Simulation summary

compound, space group, case, functional, result
BeS₁₋ₓSeₓ (x = 0.754), "F4̄3m, #216", randomly substituted solid solution, HSE, calculated band gap with spin-orbit coupling 3.43 eV; calculated gap bowing 0.46 eV
Mg5IrAg4, P4/mmm, -, r²SCAN, calculated band gap with spin-orbit coupling 0.00 eV
Co₄Ni₄Pt, "I4/mmm, #139", -, r²SCAN, calculated band gap with spin-orbit coupling 0.00 eV
Tl₂AgMnBr₆, "R3̄, #148", -, r²SCAN+U+rVV10, calculated band gap with spin-orbit coupling 0.00 eV
Mg₂RhIrSn₄, "Amm2, #38", -, r²SCAN, calculated band gap with spin-orbit coupling 0.00 eV
Ba₂Pd₆AuGe, "C2/m, #12", -, r²SCAN, calculated band gap with spin-orbit coupling 0.00 eV
GaSb₁₋ₓAsₓ (x = 0.111), "F4̄3m, #216", randomly substituted solid solution, HSE, calculated band gap with spin-orbit coupling 0.62 eV; calculated gap bowing 1.18 eV
Au₂GaAl₆, "Immm, #71", -, r²SCAN, calculated band gap with spin-orbit coupling 0.00 eV